First-principles data

We ran DFT (LDA) on Fe3 Ge1 Zr8 [P422] (remark: another spin order may be lower) and found that its net magnetic moment is 1.39 μB per formula unit.
When N1 O3 P1 Zr1 [Ima2] is calculated with r2SCAN+rVV10, the net magnetisation is 0.00 μB per formula unit.